1. Y4PS2 (space group C2/m): DFT (r2SCAN) real relative permittivity (n² − k²) at 633 nm 1.1, optical dielectric constant (imaginary part, 633 nm) 8.6
2. BaV(PO4)2 (space group C2/m), at a temperature of 600 K: r²SCAN+U cubic force at classical thermal amplitudes (% of harmonic) 19, four-phonon scattering as a percentage of all scattering of heat-carrying phonons 27, 100 × κC/(κP + κC) 33
3. WMo9 (space group P4/mmm): DFT (r2SCAN) avg. Bader vol. (W) 16.6 Å³, avg. Bader vol. (Mo) 15.6 Å³
4. NaBi2PaS6 (space group R3): hybrid DFT (HSE06) calculated bandgap energy 2.41 eV